Simulation summary

- TaTiN (P4/nmm): PBEsol+DMFT electronic heat capacity coefficient γ 8.460 mJ/(mol K²)
- MnSi2 (#123): PBEsol+DMFT electronic heat capacity coefficient γ 11.337 mJ/(mol K²)
- Ti2MoAl (#123): PBEsol+DMFT electronic heat capacity coefficient γ 6.820 mJ/(mol K²)
- V3Mn4Si (#166), -1% uniaxial strain along [1-100]: PBEsol+DMFT electronic heat capacity coefficient γ 26.808 mJ/(mol K²)
- AgRh3NiPt4 (#42): PBEsol+DMFT electronic heat capacity coefficient γ 62.163 mJ/(mol K²)
- Ni5Cu (#123): PBEsol+DMFT electronic heat capacity coefficient γ 109.86 mJ/(mol K²)
- V4NiGa(100) surface (#65), 7.8 Å film: PBEsol+DMFT electronic heat capacity coefficient γ 21.558 mJ/(mol K²)
- NbGa (#63), -1.5% biaxial strain in the (010) plane, other dimensions held: PBEsol+DMFT electronic heat capacity coefficient γ 1.258 mJ/(mol K²)
- Ta2NbRe4 (#12): PBEsol+DMFT electronic heat capacity coefficient γ 10.857 mJ/(mol K²)
- Ti2NbTe4 (C2/m): PBEsol+DMFT electronic heat capacity coefficient γ 31.199 mJ/(mol K²)
- Sc2ZrNiCu2Al3 (#38): PBEsol+DMFT electronic heat capacity coefficient γ 11.691 mJ/(mol K²)
- HfTi2AlC4 (#47), on the lattice of HfZr2AlC4: PBEsol+DMFT electronic heat capacity coefficient γ 7.008 mJ/(mol K²)
- BaYMn4P4 (#123), at 3 GPa: PBEsol+DMFT electronic heat capacity coefficient γ 86.55 mJ/(mol K²)
- Nb (Im-3m), -0.75% uniaxial strain along [001]: PBEsol+DMFT electronic heat capacity coefficient γ 3.865 mJ/(mol K²); vs expt.: unstrained Nb (Im-3m): Sommerfeld coefficient = 7.8 mJ/(mol K²) (normal state, low-temperature specific heat)
- Hf2VPt (#123): PBEsol+DMFT electronic heat capacity coefficient γ 17.528 mJ/(mol K²)
- Mg2CoSn (#194): PBEsol+DMFT electronic heat capacity coefficient γ 7.388 mJ/(mol K²)
- NiAs-type VS (P63/mmc): PBEsol+DMFT electronic heat capacity coefficient γ 6.710 mJ/(mol K²)
- RuCo2Cu (#119): PBEsol+DMFT electronic heat capacity coefficient γ 38.756 mJ/(mol K²)
- Ru2CoAl2 (#139): PBEsol+DMFT electronic heat capacity coefficient γ 65.45 mJ/(mol K²)
- RhAl2In (#119): PBEsol+DMFT electronic heat capacity coefficient γ 6.884 mJ/(mol K²)
- Ta4CoP (#97): PBEsol+DMFT electronic heat capacity coefficient γ 5.550 mJ/(mol K²)
- PtPd2 (#164): PBEsol+DMFT electronic heat capacity coefficient γ 11.892 mJ/(mol K²)
- NiPt (#141): PBEsol+DMFT electronic heat capacity coefficient γ 14.966 mJ/(mol K²); vs expt.: Pt0.5Ni0.5 (alloy, disordered fcc, Fm-3m): Sommerfeld coefficient = 12.81 mJ/(mol K²) (polycrystal, disordered, low-temperature specific heat)
- Ca2Rh3Zn (#166): PBEsol+DMFT electronic heat capacity coefficient γ 9.228 mJ/(mol K²)